Computed values

1. tetragonal AgGaS2: PBEsol lowest optical phonon frequency at Γ (imaginary shown as negative) 34.81 1/cm, average linear thermal expansion coefficient at 300 K 5.445 ppm/K, thermodynamic Grüneisen parameter γ_th at 300 K 0.656, C_p(300 K) 91.16 J/(mol K), S(298.15 K) 136.08 J/(mol K) [measured: linear thermal expansion coefficient = 3.33 10⁻⁶/K (chalcopyrite, 301 K, average over axes, X-ray powder diffraction), heat capacity = 97.6 J/(mol K) (292 K), standard entropy = 145.1 J/(mol K) (298 K, EMF)]
2. Ca2Zn2HfN4 (R-3m): PBEsol, quasi-harmonic to first order, at constant pressure, with the electrons' part, if any heat capacity at constant pressure at 300 K by PBEsol 187.2 J/(mol K)
3. Li4SeBr2 (R3m): r2SCAN+D4, harmonic, at constant volume C_V(298 K) from r2SCAN harmonic phonons 156.1 J/(mol K)
4. ScCuSn (F-43m): PET-OMAD-S (machine-learned potential) lowest optical phonon frequency at Γ (imaginary shown as negative) 183.4 1/cm, average linear thermal expansion coefficient at 300 K 13.28 ppm/K, thermodynamic Grüneisen parameter γ_th at 300 K 1.623, C_p(300 K) 72.00 J/(mol K), S(298.15 K) 98.10 J/(mol K)